According to r2SCAN+U, orthorhombic potassium manganese chloride [Pnma, no. 62] has a band-gap shift per unit pressure of -20.2 meV/GPa, a theoretical derivative of the band gap with respect to ln V of 0.68 eV, a log-log slope of magnetic moment versus volume of 0.08 and a K of 33.8 GPa.

According to HSE06, a V_O center in melt-quenched amorphous La40O60 (at.%) (mean value for the sites sampled) (remark: this method missed its lab check; a learned potential made the glass; only 5 of 11 sites gave a value) has a vertical trap level above the valence band edge for q = +2 → +1 of 4.22 eV, an unrelaxed charge transition level, energy below E_CBM, +2 → +1 in the +2 geometry of 0.56 eV, a vertical trap level above the valence band edge for q = -2 → -1 of 3.88 eV and an unrelaxed charge transition level, energy below E_CBM, -2 → -1 in the -2 geometry of 0.91 eV.

According to r2SCAN, tetragonal PtNi2Ga [P4/mmm, no. 123] (remark: without LO-TO splitting) has a highest optical phonon frequency at Γ of 253 cm-1.

According to r2SCAN, V-phase Sc2AlSi2 has a scandium 3d density of states at the Fermi energy per eV per scandium atom of 0.47, an aluminum 3p density of states at the Fermi energy per eV per aluminum atom of 0.088 and a silicon 3p density of states at the Fermi energy per eV per silicon atom of 0.15.

At the HSE06@PBE level, tetragonal ZnGaAlS4 [I-4, no. 82] ((001)-plane biaxial strain: +2.4%, cell clamped out of plane) shows a theoretical minimum direct energy gap of 3.788 eV.

According to r2SCAN, hexagonal Cs2I3O8(IO3) [P63, no. 173] has an effective mass of holes in the a–b plane of 10 m_e and a c-axis hole mass mh,c of 3.5 m_e.

At the r2SCAN level, the (013) orthorhombic Mg3Pd3Zn2 surface [Immm, no. 71] shows a surface formation energy of 1.26 J/m^2.

According to r2SCAN, tetragonal Pd4Pt [I4/m, no. 87] has a volume magnetization μ0M of 0.34 T and a spin polarization ratio at the Fermi level of -60 %.

According to r2SCAN+rVV10, tetragonal RbCaAs [P4/nmm, no. 129] (600 K) has a κ_lat of 0.87 W/(m K), a lattice thermal conductivity without isotope scattering of 0.88 W/(m K), a lattice thermal conductivity of a polycrystal with 100 nm grains of 0.77 W/(m K), a phonon thermal diffusivity of 0.73 mm²/s, a constant-volume volumetric heat capacity ρc_v of 1.19 MJ/(m³ K) and a Cv-weighted anharmonic phonon linewidth as % of frequency of 6.9.

At the r2SCAN with spin–orbit coupling level, free carriers (electrons) in hexagonal Rb2Se2 [P-62m, no. 189] (remark: The undoped crystal's own electrons and holes change the coefficient by 10 μV/K or more up to 10¹⁸ per cm³ at 900 K, and the second set's often at heavier doping and lower temperature too. Those values hang on the gap, and on giving electrons and holes the same relaxation time. r2SCAN usually makes a gap too narrow. HSE06 gives these bands a gap of 1.74 eV) shows a S at carrier concentration 1e+18 cm⁻³ and T = 600 K of -604 μV/K, a S at carrier concentration 1e+19 cm⁻³ and T = 600 K of -407 μV/K, a S at carrier concentration 1e+20 cm⁻³ and T = 600 K of -226 μV/K and a S at carrier concentration 1e+21 cm⁻³ and T = 600 K of -98 μV/K.

According to r2SCAN+rVV10 with HSE06 band edges, the orthorhombic GeSe(100)/monoclinic TiS3(001) heterojunction has a barrier height for holes going from GeSe to TiS3 of 0.61 eV and a barrier height for electrons going from TiS3 to GeSe of 0.86 eV.

According to HSE06, monoclinic CsSrMnBr5 [C2/c, no. 15] has a theoretical direct band gap of 4.99 eV.

At the PBEsol level, the (100) surface of CaFeSn3 [I4mm] (9.4 Å film) (remark: doubtful: the cells may differ in a second way, such as a distortion that only some of them made, so their differences needn't come from the stated change) shows a surface formation energy of 0.75 J/m^2.

According to PBEsol, rhombohedral Ca2MgAl3 [R-3m, no. 166] has a lowest zone-center optical phonon frequency (negative if imaginary) of 155.6 cm-1, a phonon-limited in-plane resistivity ρab at 300 K of 11.06 μΩ-cm, a phonon resistivity ρph parallel to c at T = 300 K of 17.04 μΩ-cm, a total EPC strength λ of 0.370 and an electronic mean free path ℓ at 300 K of 9.353 nm.

According to strained cells' levels (r2SCAN, without spin-orbit coupling), CsSbS2 [P21/c] has a deformation potential constant E1 for electrons of 2.4 eV.

At the r2SCAN+U level, monoclinic MgV4O10 [Pm, no. 6] shows a ΔE_hull of 60 meV/atom and a density of 3.66 g/cc.

According to r2SCAN, orthorhombic Ni2InP [Pmmn, no. 59] has a mean Ni Bader volume of 12.0 Å3, a mean In Bader volume of 18.9 Å3 and a mean P Bader volume of 14.8 Å3.

At the r2SCAN level, orthorhombic InAl2N3 [Cmc21, no. 36] shows a theoretical direct band gap of 2.75 eV.

According to HSE06, He migration by the interstitial mechanism in HfO2 [P21/c] (monoclinic, charge 0) has a migration barrier within the (1 0 0) plane of 1.71 eV.

According to r2SCAN, trigonal CoGe4As2 [P-3m1, no. 164] has a density of 6.61 g/cc, a formation energy ΔEcp relative to the most competing phases of 239 meV/atom, a cohesive energy Ec of 3.58 eV atom⁻¹ and a density of states at the Fermi level of 0.55 per eV per atom.

According to r2SCAN+rVV10, monoclinic Y6BiSb2As3 [C2/m, no. 12] has an Im ε_inter at ħω = 0.5 eV of 4.8, an Im ε_inter at ħω = 0.75 eV of 3.4, an Im ε_inter at ħω = 1 eV of 8.8, an Im ε_inter at ħω = 1.25 eV of 14, an Im ε_inter at ħω = 1.5 eV of 13 and an Im ε_inter at ħω = 2 eV of 10.

According to r2SCAN+U, the (111) monoclinic Y2MnCrO6 surface [P21/c, no. 14] (top layer O, then 3 O, from the bulk band edges) has a VBM depth below vacuum of 5.49 eV.

According to r2SCAN, orthorhombic silver copper sulfide [Cmcm, no. 63] has a strongest infrared line wavenumber of 288 cm-1, an intensity of the strongest IR band of 153 km/mol, a total IR intensity of 318 km/mol and a maximum polar LO phonon wavenumber of 311 cm-1.

At the r2SCAN level, tetragonal La2NiN2 [I4/mmm, no. 139] shows a density of 7.11 g/cc, a formation energy ΔEcp relative to the most competing phases of -27 meV/atom, a cohesive energy Ec of 5.67 eV atom⁻¹ and a density of states at the Fermi level of 0.18 per eV per atom.

At the r2SCAN level, a dilute C_Si center in tetragonal pentatungsten trisilicide [I4/mcm, no. 140] shows a volume change of the host lattice of -4.8 Å³ per solute atom.

At the r2SCAN level, the (011) orthorhombic Ti2GaN surface [Cmcm, no. 63] shows a surface formation energy of 1.76 J/m^2.

At the HSE06 level, the (110) monoclinic Ca2(O2)F2 surface [C2/m, no. 12] (top layer F, then Ca, from the bulk band edges) shows a VBM depth below vacuum of 7.36 eV.

According to HSE06, KCeBr5 [C2/c] has a theoretical direct band gap of 2.24 eV, a theoretical band gap including spin-orbit coupling of 2.09 eV and a theoretical SOC-corrected minimum direct gap of 2.09 eV.

At the HSE06 level, a Fe_Sb center in PbSb2O6-type calcium metaantimonate [P-31m, no. 162] (remark: further charges may be stable) shows a (+/0) defect level above the top of the valence band of 0.43 eV, a (+/0) defect level below the bottom of the conduction band of 4.36 eV, a (0/-) defect level above the top of the valence band of 2.39 eV, a (0/-) defect level below the bottom of the conduction band of 2.39 eV, a (-/2-) defect level above the top of the valence band of 2.77 eV and a (-/2-) defect level below the bottom of the conduction band of 2.01 eV.

According to r2SCAN with HSE06 band edges, a H_i center in monoclinic ordered Mg0.5Cd0.5O [Cm, no. 8] (at the chemical potential limit most favorable to the defect) has a formation energy (EF = Eg/2) of -0.20 eV.

At the r2SCAN level, TiTaNiPd [P4mm] shows a bare conduction-electron plasma energy Ep of 4.36 eV, a minimum unscreened plasma energy over polarizations of 3.46 eV, an energy of the lowest plasmon mode of 12.71 eV, a plasmonic FOM (−Re ε/Im ε) at 633 nm of 0.01, a percentage of solar radiation absorbed by an opaque slab of 41 % and a T_vis of a 10 nm film of 17 %.

According to r2SCAN, tetragonal AgMg2GaS4 [I-42m, no. 121] (300 K) has a κ_lat of 3.5 W/(m K), a lattice thermal conductivity without isotope scattering of 3.5 W/(m K), a lattice thermal conductivity of a polycrystal with 100 nm grains of 2.1 W/(m K), a phonon thermal diffusivity of 2.1 mm²/s, a constant-volume volumetric heat capacity ρc_v of 1.67 MJ/(m³ K) and a Cv-weighted anharmonic phonon linewidth as % of frequency of 2.0.